DFT results

- DyNaF4 [Pnma, no. 62]: Boltzmann equation in r2SCAN proportion of κ_L due to wave-like phonon tunnelling at 300 K (Boltzmann equation, r2SCAN) 22.00 %, κ_ph anisotropy ratio (max/min, 300 K, r2SCAN-BTE) 2.42, lattice thermal conductivity along the least conductive direction at 300 K (BTE, r2SCAN) 1.25 W m⁻¹ K⁻¹, average frequency-normalised phonon broadening at 300 K at the r2SCAN level 5.2 %, mean phonon thermal conductivity at 300 K calculated with the r2SCAN functional 2.05 W m⁻¹ K⁻¹
- ZnSb4O9 [P2/c, no. 13]: Boltzmann equation in r2SCAN proportion of κ_L due to wave-like phonon tunnelling at 300 K (Boltzmann equation, r2SCAN) 12.33 %, ratio of the largest to the smallest principal lattice thermal conductivity at 300 K calculated with r2SCAN 1.67, lattice thermal conductivity along the least conductive direction at 300 K (r2SCAN) 2.69 W m⁻¹ K⁻¹, average frequency-normalised phonon broadening at 300 K at the r2SCAN level 2.6 %, BTE-calculated mean phonon thermal conductivity κ_ph at 300 K using the r²SCAN functional 3.49 W m⁻¹ K⁻¹
- ordered Ga0.5Al0.5N [P3m1, no. 156]: Boltzmann equation in r2SCAN proportion of κ_L due to wave-like phonon tunnelling at 300 K (Boltzmann equation, r2SCAN) 0.03 %, κ_ph anisotropy ratio (max/min, 300 K, r2SCAN-BTE) 1.60, lattice thermal conductivity along the least conductive direction at 300 K (BTE, r2SCAN) 132.81 W m⁻¹ K⁻¹, average frequency-normalised phonon broadening at 300 K at the r2SCAN level 0.3 %, BTE-calculated mean phonon thermal conductivity κ_ph at 300 K using the r²SCAN functional 186.23 W m⁻¹ K⁻¹
- B3 magnesium telluride: Boltzmann equation in r2SCAN+rVV10 proportion of κ_L due to wave-like phonon tunnelling at 300 K (Boltzmann equation, r2SCAN) 1.00 %, κ_ph anisotropy ratio (max/min, 300 K, r2SCAN-BTE) 1.00, lattice thermal conductivity along the least conductive direction at 300 K (BTE, r2SCAN) 15.29 W m⁻¹ K⁻¹, average frequency-normalised phonon linewidth at 300 K (Boltzmann transport, r2SCAN) 0.80 %, average κ_lat (r2SCAN+vdW, 300 K) 15.29 W m⁻¹ K⁻¹
- ordered Cd0.5Zn0.5Te0.25Se0.75 [C2, no. 5]: Boltzmann equation in r2SCAN+rVV10 proportion of κ_L due to wave-like phonon tunnelling at 300 K (Boltzmann equation, r2SCAN) 2.13 %, κ_ph anisotropy ratio (max/min, 300 K, r2SCAN-BTE) 1.07, lattice thermal conductivity along the least conductive direction at 300 K (BTE, r2SCAN) 4.64 W m⁻¹ K⁻¹, average frequency-normalised phonon linewidth at 300 K (Boltzmann transport, r2SCAN) 1.85 %, BTE-calculated mean phonon thermal conductivity κ_ph at 300 K using the r²SCAN functional 4.78 W m⁻¹ K⁻¹
- WLu6O12 [R-3, no. 148]: Boltzmann equation in r2SCAN proportion of κ_L due to wave-like phonon tunnelling at 300 K (Boltzmann equation, r2SCAN) 11.67 %, κ_ph anisotropy ratio (max/min, 300 K, r2SCAN-BTE) 1.28, lattice thermal conductivity along the least conductive direction at 300 K (BTE, r2SCAN) 3.68 W m⁻¹ K⁻¹, average frequency-normalised phonon linewidth at 300 K (Boltzmann transport, r2SCAN) 2.44 %, BTE-calculated mean phonon thermal conductivity κ_ph at 300 K using the r²SCAN functional 4.03 W m⁻¹ K⁻¹, average lattice thermal conductivity at 300 K for a grain size of 20 nm (r2SCAN) 1.93 W m⁻¹ K⁻¹
- ordered GaSe0.75S0.25 [P63mc, no. 186]: Boltzmann equation in r2SCAN+rVV10 proportion of κ_L due to wave-like phonon tunnelling at 300 K (Boltzmann equation, r2SCAN) 0.00 %, κ_ph anisotropy ratio (max/min, 300 K, r2SCAN-BTE) 26.83, lattice thermal conductivity along the least conductive direction at 300 K (BTE, r2SCAN) 0.94 W m⁻¹ K⁻¹, average frequency-normalised phonon linewidth at 300 K (Boltzmann transport, r2SCAN) 0.70 %, BTE-calculated mean phonon thermal conductivity κ_ph at 300 K using the r²SCAN functional 17.11 W m⁻¹ K⁻¹
- zinc hexafluorogermanate [R-3, no. 148]: Boltzmann equation in r2SCAN proportion of κ_L due to wave-like phonon tunnelling at 300 K (Boltzmann equation, r2SCAN) 5.56 %, κ_ph anisotropy ratio (max/min, 300 K, r2SCAN-BTE) 1.37, lattice thermal conductivity along the least conductive direction at 300 K (BTE, r2SCAN) 5.15 W m⁻¹ K⁻¹, average frequency-normalised phonon linewidth at 300 K (Boltzmann transport, r2SCAN) 2.79 %, mean phonon thermal conductivity at 300 K calculated with the r2SCAN functional 5.78 W m⁻¹ K⁻¹
- defect chalcopyrite cobalt thiogallate: Boltzmann equation in r2SCAN proportion of κ_L due to wave-like phonon tunnelling at 300 K (Boltzmann equation, r2SCAN) 0.34 %, average frequency-normalised phonon linewidth at 300 K (Boltzmann transport, r2SCAN) 0.60 %
- ZrGeTe4 [Cmc21, no. 36]: Boltzmann equation in r2SCAN+rVV10 proportion of κ_L due to wave-like phonon tunnelling at 300 K (Boltzmann equation, r2SCAN) 1.00 %, κ_lat anisotropy (most conductive over least conductive direction) at T = 300 K in r2SCAN with a dispersion correction 7.23, lattice thermal conductivity along the least conductive direction at 300 K (BTE, r2SCAN) 1.03 W m⁻¹ K⁻¹, mean phonon Γ/ω (r2SCAN+vdW, 300 K) 1.3 %, BTE-calculated mean phonon thermal conductivity κ_ph at 300 K using the r²SCAN functional 3.71 W m⁻¹ K⁻¹
- Ga2BiS4 [P4/nnc, no. 126]: Boltzmann equation in r2SCAN proportion of κ_L due to wave-like phonon tunnelling at 300 K (Boltzmann equation, r2SCAN) 4.30 %, κ_ph anisotropy ratio (max/min, 300 K, r2SCAN-BTE) 2.29, lattice thermal conductivity along the least conductive direction at 300 K (BTE, r2SCAN) 3.20 W m⁻¹ K⁻¹, average frequency-normalised phonon linewidth at 300 K (Boltzmann transport, r2SCAN) 1.80 %, BTE-calculated mean phonon thermal conductivity κ_ph at 300 K using the r²SCAN functional 4.58 W m⁻¹ K⁻¹
- Cu2ZnSnS4 [I-4]: Boltzmann equation in r2SCAN proportion of κ_L due to wave-like phonon tunnelling at 300 K (Boltzmann equation, r2SCAN) 1.45 %, ratio of the largest to the smallest principal lattice thermal conductivity at 300 K calculated with r2SCAN 1.03, lattice thermal conductivity along the least conductive direction at 300 K (r2SCAN) 9.29 W m⁻¹ K⁻¹, average frequency-normalised phonon broadening at 300 K at the r2SCAN level 2.1 %, BTE-calculated mean phonon thermal conductivity κ_ph at 300 K using the r²SCAN functional 9.38 W m⁻¹ K⁻¹ [measured: thermal conductivity = 4.72 W/(m K) (300 K)]